compound, space group, theory, conventional cell volume (Z = 2) [Å³]
Cu2Ta, No. 139, hybrid DFT (HSE06), 84.21